Computed values

We ran r2SCAN meta-GGA on BaSi [Cmcm] and found that its M_tot is 0.00 μB per formula unit.
We ran r2SCAN meta-GGA on Au₃BiPd₄ [I4/mmm] and found that its M_tot is 0.00 μB per formula unit.